First-principles data

formula, symmetry, system, method, remark, result
Mg3SeS2, #9, calculated at 300 K, r2SCAN, -, intragranular κ_lat along the a axis (grain size 100 nm) 7.2 W/m·K; κ_L along b in a single 100 nm grain 6.1 W/m·K; phonon thermal conductivity in the c direction inside one 100 nm grain 7.5 W/m·K
LaAuO3, #11, calculated at 300 K, r2SCAN, -, intragranular κ_lat along the a axis (grain size 100 nm) 4.3 W/m·K; κ_L along b in a single 100 nm grain 8.4 W/m·K; phonon thermal conductivity in the c direction inside one 100 nm grain 5.9 W/m·K
KPt2S3, R-3m, at 600 K, r2SCAN, -, intragranular κ_lat along the a axis (grain size 100 nm) 1.8 W/m·K; κ_L along b in a single 100 nm grain 1.8 W/m·K; phonon thermal conductivity in the c direction inside one 100 nm grain 0.28 W/m·K
AgCuSc2O4, #187, calculated at 300 K, r2SCAN, -, intragranular κ_lat along the a axis (grain size 100 nm) 11 W/m·K; κ_L along b in a single 100 nm grain 11 W/m·K; phonon thermal conductivity in the c direction inside one 100 nm grain 13 W/m·K
K3Tb(PO4)2, #11, calculated at 300 K, r2SCAN, -, intragranular κ_lat along the a axis (grain size 100 nm) 0.92 W/m·K; phonon thermal conductivity in the c direction inside one 100 nm grain 1.2 W/m·K
Ba2MgReN4, P21/m, at 600 K, r2SCAN, "metallic, and in good metals electrons carry most of the heat; the lattice part leaves out scattering by electrons, so may be too high", intragranular κ_lat along the a axis (grain size 100 nm) 1.4 W/m·K; κ_L along b in a single 100 nm grain 1.9 W/m·K; phonon thermal conductivity in the c direction inside one 100 nm grain 1.8 W/m·K
Aurivillius-phase Bi2W2O9, #60, calculated at 600 K, r2SCAN, -, intragranular κ_lat along the a axis (grain size 100 nm) 1.0 W/m·K; κ_L along b in a single 100 nm grain 1.6 W/m·K; phonon thermal conductivity in the c direction inside one 100 nm grain 1.8 W/m·K
Sr5Sn2P6, Pbam, at 600 K, r2SCAN+rVV10, -, intragranular κ_lat along the a axis (grain size 100 nm) 0.97 W/m·K; κ_L along b in a single 100 nm grain 0.96 W/m·K; phonon thermal conductivity in the c direction inside one 100 nm grain 1.9 W/m·K